First-principles data

HSE06 + spin-orbit coupling predicts that Zn0.375Cd0.625Se/Zn0.375Cd0.3125Mg0.3125Se on InP(001) has a conduction band discontinuity ΔEc (positive if higher in Zn0.375Cd0.3125Mg0.3125Se) of 0.396 eV, a valence band discontinuity ΔEv (positive if higher in Zn0.375Cd0.625Se) of 0.262 eV, a theoretical bandgap of Zn0.375Cd0.625Se of 1.62 eV and a theoretical bandgap of Zn0.375Cd0.3125Mg0.3125Se of 2.28 eV.
r²SCAN predicts that VW (P4/nmm) has a V–V nearest-neighbor distance of 2.63 Å and a minimum V–W interatomic distance of 2.66 Å.